1. AlIn3P2As2 [Pm]: hybrid DFT (HSE06) (remark: doubtful: it includes the strain energy of another functional's geometry) energy of mixing from In2PAs and Al2PAs in the R3m structure 22.39 meV/atom